First-principles data

crystal  space group  method  result
W (110) [Im-3m]/SnSe (100) [Pnma] interface  -  r²SCAN+rVV10  shortest film–substrate distance 2.55 Å; dipole-induced potential shift at the interface 0.57 eV
orthorhombic CdO8Pb2U  Cmmm, #65  r2SCAN  b-axis hole mass mh,b 1.1 m_e; c-axis hole mass mh,c 1.6 m_e; m*h,a 3.6 m_e
SrSiN2  Cmce  MACE-MPA-0 (machine-learned potential)  lowest zone-centre optic mode frequency (negative when imaginary) 84.08 cm-1
cubic Fe5Hf  F-43m, #216  r2SCAN  shear elastic modulus 93.5 GPa; modulus of elasticity in tension 236 GPa; Poisson's coefficient ν 0.26; density ρ 9.50 g/cm3; bulk modulus B 166 GPa; universal anisotropy factor AU 0.07